Within DFT-LDA, Al2 As1 Ga1 In2 P4 (space group Imm2) is found to have a cell volume (20 atoms) of 444.0 Å³ and a volume per atom of 22.20 Å³.
HfScZn4 (space group P63mc) was studied in PET-OMAD-S (machine-learned potential), where its unit-cell volume equals 191.4 Å³ and its number of formula units Z equals 2.
Within r2SCAN+rVV10, F3 Li1 O2 Tl2 (space group R-3m) is found to have a cell volume (hexagonal axes, 24 atoms) of 369.4 Å³ and a volume per atom of 15.39 Å³.
Li3PS4 (space group I-42m) was studied in r2SCAN+rVV10, where its unit cell volume (Z = 2) equals 308.0 Å³ and its volume per atom equals 19.25 Å³.
orthorhombic MnP (space group Pnma) was studied in GGA-PBE, where its volume of the unit cell equals 95.51 Å³ and its number of atoms in the cell equals 8.
Within r²SCAN, H3 Ni1 Pd11 Tl4 (space group P4mm) is found to have a volume of the conventional unit cell (Z = 1) of 267.7 Å³.
Cu2 Se2 Te1 (space group C2/m) was studied in r2SCAN+rVV10, where its conventional cell volume equals 201.3 Å³ and its number of formula units Z equals 2.
AlPbTe (space group R-3m) was studied in rev-vdW-DF2, where its unit-cell volume (hexagonal axes) equals 582.2 Å³ and its number of atoms in the cell equals 18.
Al1 Se4 Ta1 (space group I41md) was studied in r²SCAN, where its conventional cell volume (Z = 4) equals 558.5 Å³ and its volume per atom equals 23.27 Å³.
Within GFN1-xTB (tight binding), Si4CGe3 (space group P-4m2) is found to have a unit cell volume (8 atoms) of 155.5 Å³.
Cu1 Nb1 (space group P-6m2) was studied in GGA-PBE, where its volume of the unit cell (2 atoms) equals 31.34 Å³.
Cs2Ge2Te5 (space group P213) was studied in r2SCAN+rVV10, where its unit cell volume (Z = 8) equals 3071 Å³.
Ge1 Pb4 S2 Se3 (space group R-3m) was studied in HSE, where its cell volume (hexagonal axes, Z = 3) equals 802.6 Å³.
Within GGA-PBEsol, Tl (space group P63/mmc) is found to have a unit cell volume of 57.14 Å³ and a number of atoms in the cell of 2.
Cd3 Cr2 O6 (space group C2/m) was studied in r2SCAN+U, where its unit cell volume (22 atoms) equals 272.4 Å³.
Within r²SCAN, Hg3Au2S4 (space group Pban) is found to have a unit cell volume of 454.9 Å³ and a number of atoms in the cell of 18.
Ca1 Li2 Nb2 O7 (space group Cmcm) was studied in GGA-PBEsol, where its conventional cell volume (Z = 4) equals 546.8 Å³.
Within MACE-MPA-0+D3(BJ) (machine-learned potential), indium trifluoride (InF3) (space group R-3c) is found to have a conventional cell volume (hexagonal axes) of 369.1 Å³ and a number of formula units Z of 6.
Within MACE-MPA-0 (machine-learned potential), Li1 Ni1 Zn5 (space group P4/mmm) is found to have a volume of the conventional unit cell of 103.3 Å³ and a number of atoms in the cell of 7.
As1 Bi1 La2 (space group P4/mmm) was studied in GGA-PBEsol, where its cell volume V equals 127.8 Å³, its number of atoms in the cell equals 4 and its volume per atom equals 31.95 Å³.
Within GGA-PBE, Mo5 N6 Ta1 (space group C2/m) is found to have a volume of the conventional unit cell (Z = 2) of 246.4 Å³.
Al3 Ba1 Pt1 (space group I4mm) was studied in GGA-PBEsol, where its unit cell volume (10 atoms) equals 216.5 Å³.
Hf1 O8 Ru1 Ta1 Ti1 (space group P-1) was studied in r²SCAN, where its conventional cell volume (12 atoms) equals 137.0 Å³ and its volume per atom equals 11.42 Å³.
Within GGA-PBE, Br3 Cs4 I1 (space group Im-3m) is found to have a unit-cell volume (16 atoms) of 716.4 Å³ and a volume per atom of 44.77 Å³.